DFT results

non-crystalline 71SnO2–16WO3–13ZnO (mol%); r²SCAN+rVV10 (remark: a learned potential made the glass); ion-clamped dielectric constant: 4.25; static dielectric constant: 15.8
non-crystalline 55.1HfO2–36.8SrO–8.1La2O3 (mol%); r²SCAN+rVV10 (remark: a learned potential made the glass); ion-clamped dielectric constant: 3.78; static dielectric constant: 18.5
amorphous Ge23As18Se41Te18; r²SCAN+rVV10 (remark: a learned potential made the glass); ion-clamped dielectric constant: 9.21; static dielectric constant: 13.5
non-crystalline Ga30Ge10Te44Se16; r²SCAN+rVV10 (remark: a learned potential made the glass); ion-clamped dielectric constant: 10.3; static dielectric constant: 16.8
non-crystalline 95ZrO2–5SrO (mol%); r²SCAN+rVV10 (remark: a learned potential made the glass); ion-clamped dielectric constant: 4.76; static dielectric constant: 24.1
amorphous In68Sn32 oxide; r²SCAN+rVV10 (remark: a learned potential made the glass); ion-clamped dielectric constant: 4.44; static dielectric constant: 15.7
non-crystalline 54.3TiO2–23.4WO3–16SiO2–6.4Nb2O5 (mol%); r²SCAN+rVV10 (remark: a learned potential made the glass); ion-clamped dielectric constant: 4.33; static dielectric constant: 19.3
amorphous Ti74Ta19Ba7 oxide; r²SCAN+rVV10 (remark: a learned potential made the glass); ion-clamped dielectric constant: 5.09; static dielectric constant: 28.4
non-crystalline Ge34Se46Te20; r²SCAN+rVV10 (remark: a learned potential made the glass); ion-clamped dielectric constant: 8.53; static dielectric constant: 13.8